Compound & Space group & Method & Result \\
\hline
cubic CsSrBr3 & Pm-3m & r2SCAN+rVV10 & unit cell volume 206.8 Å³; number of atoms in the cell 5 \\
Mn3Cr2S8 & Imm2, #44 & r2SCAN & cell volume V 490.9 Å³; number of formula units Z 2 \\
CaZnGe2O6 & P4/mmm, #123 & MACE-MPA-0 (machine-learned potential) & unit cell volume (Z = 1) 105.7 Å³; volume per atom 10.57 Å³ \\
Ge3C & Imm2, #44 & PET-OMat-S (machine-learned potential) & volume of the conventional unit cell 287.9 Å³; number of formula units Z 4; volume per atom 17.99 Å³ \\
BiSnO2Br & Fmm2, #42 & HSE06 & cell volume (60 atoms) 1192 Å³ \\
Ca2TiSnO6 & P4mm & r2SCAN & unit-cell volume (Z = 1) 124.7 Å³; volume per atom 12.47 Å³ \\
Cu2AgIn3 & Fmm2, #42 & r2SCAN & unit cell volume (24 atoms) 443.8 Å³; volume per atom 18.49 Å³ \\
PdAgSb4 & P4/mmm & PBEsol & cell volume 147.4 Å³; number of atoms in the cell 6; volume per atom 24.57 Å³ \\